CaVMnP2 (space group I-4m2)
functional: DFT (r2SCAN)
remark: doubtful: it relaxed to a cell whose proportions differ from the given one's by over 8%
heat of formation: -0.95 eV per atom